At the r2SCAN+rVV10 level, CrTeSe in P3m1 shows a volume-specific absorption cross-section σ_abs/V of a small sphere in H₂O (400–700 nm) of 15 μm²/μm³ and a volume-specific absorption cross-section σ_abs/V of a small sphere in H₂O (700–1350 nm) of 10 μm²/μm³.
At the DFT (r2SCAN) level, Mo2NiPt in Pmmn shows a volume-specific absorption cross-section σ_abs/V of a small sphere in H₂O (400–700 nm) of 7.8 μm²/μm³ and a volume-specific absorption cross-section σ_abs/V of a small sphere in H₂O (700–1350 nm) of 3.3 μm²/μm³.
According to DFT (r2SCAN), La2Rh2Zn15 in R-3m has a volume-specific absorption cross-section σ_abs/V of a small sphere in H₂O (400–700 nm) of 18 μm²/μm³ and a volume-specific absorption cross-section σ_abs/V of a small sphere in H₂O (700–1350 nm) of 3.7 μm²/μm³.
At the DFT (r2SCAN) level, Ta5Ru6Sn in P2/m shows a volume-specific absorption cross-section σ_abs/V of a small sphere in H₂O (400–700 nm) of 7.7 μm²/μm³ and a volume-specific absorption cross-section σ_abs/V of a small sphere in H₂O (700–1350 nm) of 3.1 μm²/μm³.
According to DFT (r2SCAN), SrRuIr2Ga4 in R-3m has a volume-specific absorption cross-section σ_abs/V of a small sphere in H₂O (400–700 nm) of 16 μm²/μm³ and a volume-specific absorption cross-section σ_abs/V of a small sphere in H₂O (700–1350 nm) of 4.6 μm²/μm³.
According to r2SCAN+U+rVV10, Fr2VI6 in R-3m has a volume-specific absorption cross-section σ_abs/V of a small sphere in H₂O (400–700 nm) of 6.3 μm²/μm³ and a volume-specific absorption cross-section σ_abs/V of a small sphere in H₂O (700–1350 nm) of 3.5 μm²/μm³.
At the DFT (r2SCAN) level, Pu2AsS in R-3m shows a volume-specific absorption cross-section σ_abs/V of a small sphere in H₂O (400–700 nm) of 18 μm²/μm³ and a volume-specific absorption cross-section σ_abs/V of a small sphere in H₂O (700–1350 nm) of 6.8 μm²/μm³.
At the DFT (r2SCAN) level, Y2RhPd in Pmc21 shows a volume-specific absorption cross-section σ_abs/V of a small sphere in H₂O (400–700 nm) of 17 μm²/μm³ and a volume-specific absorption cross-section σ_abs/V of a small sphere in H₂O (700–1350 nm) of 5.5 μm²/μm³.
At the DFT (r2SCAN) level, Zr6CO2 in P-31m shows a volume-specific absorption cross-section σ_abs/V of a small sphere in H₂O (400–700 nm) of 15 μm²/μm³ and a volume-specific absorption cross-section σ_abs/V of a small sphere in H₂O (700–1350 nm) of 6.9 μm²/μm³.
At the DFT (r2SCAN) level, Au6ZnIn in P4/mmm shows a volume-specific absorption cross-section σ_abs/V of a small sphere in H₂O (400–700 nm) of 24 μm²/μm³ and a volume-specific absorption cross-section σ_abs/V of a small sphere in H₂O (700–1350 nm) of 2.5 μm²/μm³.
According to DFT (r2SCAN), CrNiPt2 in I4/mmm has a volume-specific absorption cross-section σ_abs/V of a small sphere in H₂O (400–700 nm) of 13 μm²/μm³ and a volume-specific absorption cross-section σ_abs/V of a small sphere in H₂O (700–1350 nm) of 3.9 μm²/μm³.
According to DFT (r2SCAN), CaNiRuB2 in I-4m2 has a volume-specific absorption cross-section σ_abs/V of a small sphere in H₂O (400–700 nm) of 18 μm²/μm³ and a volume-specific absorption cross-section σ_abs/V of a small sphere in H₂O (700–1350 nm) of 6.3 μm²/μm³.